Calculations on Mg$_{6}$SSe$_{5}$ (space group Cm, #8) with DFT-PBE yield a volume of the unit cell of 629.1 Å³ and a number of atoms in the cell of 24.

With DFT-r2SCAN, we obtain for ilmenite-type MgSnO3 (space group R-3) a unit cell volume (hexagonal axes) of 338.6 Å³ and a number of formula units Z of 6.

Calculations on CuPt$_{2}$Pd$_{2}$ (space group Cmcm, #63) with DFT-r2SCAN yield a unit cell volume (20 atoms) of 287.4 Å³.

With DFT-HSE06, we obtain for Au3Ni5 (space group I-4m2) (remark: doubtful) a unit cell volume of 228.9 Å³ and a number of formula units Z of 2.

With MS0, we obtain for GaPdSr (space group P$\bar{6}$2m, #189) a conventional cell volume of 198.9 Å³ and a number of formula units Z of 3.

With r2SCAN+SOC, we obtain for In$_{4}$Te$_{3}$ (space group R$\bar{3}$m, #166) a unit cell volume (hexagonal axes, 21 atoms) of 645.2 Å³ and a volume per atom of 30.72 Å³.

With DFT-PBEsol, we obtain for Ni$_{2}$Ru$_{3}$Mo (space group Amm2, #38) a unit cell volume of 153.4 Å³, a number of atoms in the cell of 12 and a volume per atom of 12.78 Å³.

With DFT-r2SCAN, we obtain for Ca2HgO3 (space group P-3m1) a unit cell volume (6 atoms) of 84.49 Å³ and a volume per atom of 14.08 Å³.